compound; space group; method; result
CaSn3O13P3; P2_1/m; r²SCAN; "mean Bader charge on calcium atoms 1.71 e; mean Bader charge on tin atoms 2.08 e; mean Bader charge on phosphorus atoms 3.86 e; mean Bader charge on oxygen atoms -1.50 e"
AlCu3Y4; Pmm2; r²SCAN; "mean Bader charge on yttrium atoms 1.47 e; mean Bader charge on copper atoms -1.58 e; mean Bader charge on aluminum atoms -1.13 e"
magnesium selenate; Pnma; r²SCAN; "mean Bader charge on magnesium atoms 1.79 e; mean Bader charge on selenium atoms 3.04 e; mean Bader charge on oxygen atoms -1.21 e"
UCeTl2S4; P2/m; r2SCAN+rVV10; "mean Bader charge on thallium atoms 0.59 e; mean Bader charge on cerium atoms 1.83 e; mean Bader charge on uranium atoms 1.95 e; mean Bader charge on sulfur atoms -1.24 e"
Re3Te8Cl3; P2_12_12; r2SCAN+rVV10; "mean Bader charge on rhenium atoms 0.27 e; mean Bader charge on tellurium atoms 0.11 e; mean Bader charge on chlorine atoms -0.57 e"
Sc5Ir2; C2/c; r²SCAN; "mean Bader charge on scandium atoms 1.32 e; mean Bader charge on iridium atoms -3.30 e"
NpPb2Li2O6; P-3; r2SCAN+rVV10; "mean Bader charge on lithium atoms 0.90 e; mean Bader charge on lead atoms 1.28 e; mean Bader charge on neptunium atoms 2.82 e; mean Bader charge on oxygen atoms -1.20 e"
AlCu11La; C2/m; r²SCAN; "mean Bader charge on lanthanum atoms 1.53 e; mean Bader charge on copper atoms -0.28 e; mean Bader charge on aluminum atoms 1.58 e"
vanadium ditelluride; R-3m; r2SCAN+rVV10; "mean Bader charge on vanadium atoms 1.12 e; mean Bader charge on tellurium atoms -0.56 e"
Zn7Co5Mg; Imm2; r²SCAN; "mean Bader charge on magnesium atoms 1.63 e; mean Bader charge on cobalt atoms -0.29 e; mean Bader charge on zinc atoms -0.02 e"
HgPb4F10; R-3m; r²SCAN; "mean Bader charge on lead atoms 1.62 e; mean Bader charge on mercury atoms 1.36 e; mean Bader charge on fluorine atoms -0.79 e"
ordered NaSe0.5S1.5; P2_1/c; r²SCAN; "mean Bader charge on sodium atoms 0.86 e; mean Bader charge on selenium atoms 0.61 e; mean Bader charge on sulfur atoms -0.78 e"
Al3Ag; P2/c; r²SCAN; "mean Bader charge on silver atoms -0.92 e; mean Bader charge on aluminum atoms 0.31 e"
IrNaKF6; P312; r²SCAN; "mean Bader charge on potassium atoms 0.92 e; mean Bader charge on sodium atoms 0.91 e; mean Bader charge on iridium atoms 2.16 e; mean Bader charge on fluorine atoms -0.67 e"
Chevrel-phase Mo6BaSe8; -; r²SCAN; "mean Bader charge on barium atoms 1.50 e; mean Bader charge on molybdenum atoms 0.85 e; mean Bader charge on selenium atoms -0.83 e"
UNa2Se3; C2/m; r2SCAN+rVV10; "mean Bader charge on sodium atoms 0.86 e; mean Bader charge on uranium atoms 1.97 e; mean Bader charge on selenium atoms -1.23 e"
SrCaSn2Br8; P2/m; r2SCAN+rVV10; "mean Bader charge on strontium atoms 1.59 e; mean Bader charge on calcium atoms 1.57 e; mean Bader charge on tin atoms 1.24 e; mean Bader charge on bromine atoms -0.70 e"
Pd5Au2; C2/c; r²SCAN; "mean Bader charge on palladium atoms 0.05 e; mean Bader charge on gold atoms -0.12 e"
Fe2Pt6Au; C2/m; r²SCAN; "mean Bader charge on iron atoms 1.00 e; mean Bader charge on platinum atoms -0.30 e; mean Bader charge on gold atoms -0.20 e"
Al3Cu2NiZr2Hf; Amm2; r²SCAN; "mean Bader charge on hafnium atoms 1.47 e; mean Bader charge on zirconium atoms 1.47 e; mean Bader charge on nickel atoms -2.97 e; mean Bader charge on copper atoms -2.24 e; mean Bader charge on aluminum atoms 1.02 e"
PtPd4Nb5; P4/mmm; r²SCAN; "mean Bader charge on niobium atoms 0.95 e; mean Bader charge on palladium atoms -0.91 e; mean Bader charge on platinum atoms -1.11 e"
HgGeS3; P-1; r2SCAN+rVV10; "mean Bader charge on mercury atoms 0.61 e; mean Bader charge on germanium atoms 1.42 e; mean Bader charge on sulfur atoms -0.67 e"
AgPt5As; P4/mmm; r²SCAN; "mean Bader charge on platinum atoms -0.17 e; mean Bader charge on silver atoms 0.35 e; mean Bader charge on arsenic atoms 0.50 e"
Pt6PdCaSr2B2; R-3m; r²SCAN; "mean Bader charge on strontium atoms 1.36 e; mean Bader charge on calcium atoms 1.45 e; mean Bader charge on palladium atoms -0.51 e; mean Bader charge on platinum atoms -0.73 e; mean Bader charge on boron atoms 0.36 e"
ZnNa2GeO4; Pc; r²SCAN; "mean Bader charge on sodium atoms 0.87 e; mean Bader charge on zinc atoms 1.31 e; mean Bader charge on germanium atoms 2.42 e; mean Bader charge on oxygen atoms -1.37 e"
Li3MnP2O8; C2/c; r2SCAN+U; "mean Bader charge on lithium atoms 0.91 e; mean Bader charge on manganese atoms 1.93 e; mean Bader charge on phosphorus atoms 3.87 e; mean Bader charge on oxygen atoms -1.55 e"
In7AuBa2; P-4m2; r²SCAN; "mean Bader charge on barium atoms 1.28 e; mean Bader charge on gold atoms -0.99 e; mean Bader charge on indium atoms -0.22 e"
Ag6TaNbTe8; P-4m2; r2SCAN+rVV10; "mean Bader charge on silver atoms 0.04 e; mean Bader charge on tantalum atoms 1.40 e; mean Bader charge on niobium atoms 1.32 e; mean Bader charge on tellurium atoms -0.37 e"
C4H12Cu3N20; P-1; r2SCAN+rVV10; "mean Bader charge on copper atoms 1.12 e; mean Bader charge on carbon atoms 0.31 e; mean Bader charge on nitrogen atoms -0.30 e; mean Bader charge on hydrogen atoms 0.11 e"
CsH2TeCl8; P-1; r2SCAN+rVV10; "mean Bader charge on cesium atoms 0.89 e; mean Bader charge on hydrogen atoms 0.36 e; mean Bader charge on tellurium atoms 2.03 e; mean Bader charge on chlorine atoms -0.45 e"
Cu3Pd2Sr3; Cmcm; r²SCAN; "mean Bader charge on strontium atoms 1.35 e; mean Bader charge on palladium atoms -1.13 e; mean Bader charge on copper atoms -0.59 e"
SrBa4B3N6; Im-3m; r²SCAN; "mean Bader charge on barium atoms 1.37 e; mean Bader charge on strontium atoms 1.52 e; mean Bader charge on boron atoms 2.07 e; mean Bader charge on nitrogen atoms -2.20 e"